SrCl2 (space group Pnma) by r2SCAN+D3(BJ) -> unit cell volume (12 atoms) 353.7 Å³, volume per atom 29.47 Å³
LiNbO3-type zinc metagermanate (space group #161) by PBE+D3 -> unit cell volume (hexagonal axes) 299.3 Å³, number of atoms in the cell 30, volume per atom 9.977 Å³
orthorhombic MnLi4NH3 (space group #59) by r2SCAN+rVV10 -> unit cell volume 159.3 Å³, number of atoms in the cell 18
orthorhombic Cs3H2F (space group #71) by DFT (PBEsol) -> unit cell volume (Z = 2) 346.5 Å³
rhombohedral Bi2CaTe4 (space group #166) by rev-vdW-DF2 -> unit cell volume (hexagonal axes, 21 atoms) 722.8 Å³
tetragonal lithium borofluoride (space group #88) by r2SCAN meta-GGA -> unit cell volume 257.8 Å³, number of formula units Z 4
orthorhombic BiZrSe (space group #71) by optB88-vdW -> unit cell volume (Z = 4) 303.0 Å³, volume per atom 25.25 Å³
Sr4Al6WO16 (space group I-43m) by r2SCAN meta-GGA -> unit cell volume (54 atoms) 866.2 Å³
orthorhombic Ra4TeSH4 (space group #65) by DFT (PBEsol) -> unit cell volume 524.7 Å³, number of atoms in the cell 20
orthorhombic MoW3Si8 (space group #65) by DFT (PBE) -> unit cell volume (24 atoms) 327.7 Å³
α-ZrBaP2O8 by MACE-MPA-0 (machine-learned potential) -> unit cell volume (24 atoms) 378.6 Å³
trigonal Zr2NH2 (space group #164) by r2SCAN meta-GGA -> unit cell volume (Z = 1) 51.20 Å³
L10 PdNi (space group #123) by DFT (PBEsol) -> unit cell volume (2 atoms) 25.21 Å³, volume per atom 12.60 Å³
CrNbRuSe6 (space group C2/m) by r2SCAN+rVV10 -> unit cell volume 1510 Å³, number of formula units Z 8, volume per atom 20.97 Å³
tetragonal AlIn2BN4 (space group #82) by r2SCAN meta-GGA -> unit cell volume (Z = 2) 178.8 Å³
Ba2CuInS4 (space group P21) by r2SCAN meta-GGA -> unit cell volume 451.7 Å³, number of atoms in the cell 16, volume per atom 28.23 Å³